Simulation summary

CoMn in Pmma, +0.5% isotropic strain within the (001) plane by r²SCAN => largest Co–ligand distance in the first coordination shell 2.460 Å, out-of-plane strain normal to (001) -0.298 %